Computed values

RuSi(100) on an InSb(100) substrate, fit 2 | r2SCAN+rVV10 with HSE06 band edges | Ev(RuSi) - Ev(InSb) -0.0835 eV | Ec(RuSi) - Ec(InSb) 0.524 eV